{"compound": "MgGaF5", "space_group": "No. 20", "system": "H at an interstitial site", "method": "DD-RSH-CAM", "trap level Et − Ev (1+/1-) [eV]": 9.77, "trap depth Ec − Et (1+/1-) [eV]": 3.08}
{"compound": "Na4WO5", "space_group": "No. 2", "method": "HSE06 hybrid DFT", "high-frequency dielectric constant": 3.06, "refractive index (RI)": 1.75, "n_max − n_min": 0.080, "optical reflectivity at photon energies below Eg": 0.074, "electronic polarizability [Å³ per formula unit]": 11.5}